r²SCAN+rVV10 predicts that SrPb2Sn3Te6 (space group No. 12) has an EFG tensor eigenvalue Vzz for Sr of -0.60 ×10²¹ V/m², a η of the EFG at Sr of 0.73, a magnitude of the Sr quadrupole coupling constant of 4.46 MHz, a highest pure quadrupole resonance frequency of strontium of 0.711 MHz, an EFG tensor eigenvalue Vzz for Pb of -1.83 ×10²¹ V/m² and a η of the EFG at Pb of 0.56.

r2SCAN meta-GGA predicts that Sc5Ni2Sb (space group I4/mcm) has an elastic shear modulus of 24 GPa and a tensile modulus of 66 GPa.

PBEsol+DMFT predicts that ordered Zr0.5Ti0.5Si (space group No. 26) has a calculated E_gap of 0.00 eV.

r²SCAN with HSE06 band edges predicts that the oxygen self-interstitial (O_{i}) in InVO4 (indium orthovanadate) (space group No. 63) has a (1+/0) charge transition level above the VBM of 1.69 eV, a (1+/0) charge transition level below the CBM of 3.02 eV, a (0/1-) charge transition level above the VBM of 3.31 eV, a (0/1-) charge transition level below the CBM of 1.40 eV, a (1-/2-) charge transition level above the VBM of 3.38 eV and a (1-/2-) charge transition level below the CBM of 1.33 eV.

r2SCAN meta-GGA predicts that a (110)-oriented alpha-V3S surface (V-terminated, with 2 V beneath) has an isotropic surface stress f (tensile positive) of -0.9 N/m.

r2SCAN meta-GGA gives Pd6CuAg2 (space group No. 12) a Pd-4d N(EF) per eV per Pd atom of 1.25, a Cu-3d N(EF) per eV per Cu atom of 0.26 and an Ag-4d N(EF) per eV per Ag atom of 0.087.

r²SCAN+rVV10 predicts that R-3m PdCoO2(01-12) on Pm-3m RuAl(110) has a work of separation per unit area of 2.83 J/m^2, a shortest nearest-neighbor distance across the interface of 1.96 angstrom and a contact potential difference V_CPD of 0.34 eV.

QSGW gives Na3As-type trisodium antimonide (structure relaxed with r2SCAN+rVV10) a calculated E_gap of 1.86 eV. In the lab, it shows a band gap of 1.1 eV (hexagonal, Na3As type, n-type).